Computed values

When TiSnO4 [Cmmm, #65] is calculated with HSE06, the formation energy per atom is -2.41 eV per atom. We ran PBEsol on CdHg2Te3 [F222, #22] and found that its formation energy per atom is -0.06 eV per atom. We ran r²SCAN on VFe5Pt6 [Cmmm] and found that its formation energy per atom is -0.42 eV per atom. When MoCo2 [Cmcm, #63] is calculated with r²SCAN, the formation energy per atom is 0.18 eV per atom. In experiments on B2S3 (P21/c), the formation enthalpy is -252.3 kJ/mol, or -0.523 eV/atom (monoclinic, 298 K). When monoclinic B2S3 [P21/c] is calculated with revTPSS (remark: it relaxed far from the starting structure), the formation energy per atom is -0.41 eV per atom. We ran r²SCAN on Gd9Bi5O5 [P4/n, #85] and found that its formation energy per atom is -2.23 eV per atom. When RaCaMgAs2 [Cmc21, #36] is calculated with r2SCAN+rVV10, the formation energy per atom is -1.26 eV per atom. We ran r2SCAN+D3(BJ)+SOC on Ca3La4 [I4/mmm, #139] (remark: doubtful: it includes the strain energy of another functional's geometry) and found that its formation energy per atom is 0.03 eV per atom. We ran SevenNet-l3i5 (machine-learned potential) on Pt5Cd [Cmmm, #65] and found that its formation energy per atom is -0.11 eV per atom. Measurements on VN (Fm-3m) find a formation enthalpy of -218 kJ/mol (face centred cubic). We ran r2SCAN-L on rock-salt VN [Fm-3m] and found that its formation energy per atom is -1.13 eV per atom. When W5Co2Ni5 [C2/m, #12] is calculated with PET-OMat-S (machine-learned potential), the formation energy per atom is 0.07 eV per atom. We ran r²SCAN on TaW4 [R-3m, #166] and found that its formation energy per atom is -0.08 eV per atom.